LiY6Al3Se14 (space group P3) | r2SCAN+rVV10 | density 5.14 g/cm³ | energy above competing phases 10 meV/atom | cohesive energy 4.97 eV/atom
Li5NbO4 (space group C2/c) | r2SCAN | density 3.71 g/cm³ | energy above competing phases 67 meV/atom | cohesive energy 4.73 eV/atom
Y2Cl2I3Br (space group P1) | HSE06+D3 | density 3.622 g/cm³ | mean distance to the nearest neighbour 2.803 Å | lattice constant a 7.133 Å | lattice constant b 7.424 Å | lattice constant c 7.279 Å | mean distance from Br to its 2 nearest neighbours 2.799 Å
B6Co59Fe15Zr20 glass | r2SCAN (remark: a learned potential made the glass) | density 7.94 g/cm³
MgGaTi(PO4)3 (space group R3c) | r2SCAN+U | density 3.33 g/cm³ | energy above competing phases 10 meV/atom
PtGeS (space group Pca21) | r2SCAN | density 9.70 g/cm³ | energy above competing phases -213 meV/atom | cohesive energy 4.85 eV/atom
In2H2FBr3 (space group P3m1) | HSE06+D3 | density 5.409 g/cm³ | mean distance to the nearest neighbour 2.404 Å | lattice constant a 3.588 Å | lattice constant c 13.50 Å | mean distance from the In site to its 3 nearest neighbours 2.072 Å
Ti2FeCo2Sb3 (space group Cm) | r2SCAN | density 7.38 g/cm³ | cohesive energy 4.23 eV/atom
YAgAu2 (space group I4/mmm) | r2SCAN | density 12.13 g/cm³ | mean distance to the nearest neighbour 2.973 Å | lattice constant a 4.855 Å | lattice constant c 6.863 Å | mean distance from the Ag site to its 12 nearest neighbours 3.126 Å
Ag6GeO4(SO4) (space group I41/amd) | r2SCAN+rVV10 | density 6.69 g/cm³ | cohesive energy 3.94 eV/atom | states at Fermi level 0.024 per eV per atom
LiIrS2 (space group R-3m) | r2SCAN | density 6.807 g/cm³ | mean distance to the nearest neighbour 2.466 Å | lattice constant a 3.606 Å | lattice constant c 17.11 Å | mean distance from the Li site to its 6 nearest neighbours 2.661 Å
Sr4La12Ni16Sn29Sb3 (space group Cmm2) | r2SCAN | density 7.38 g/cm³ | energy above competing phases 22 meV/atom | cohesive energy 4.28 eV/atom | states at Fermi level 0.44 per eV per atom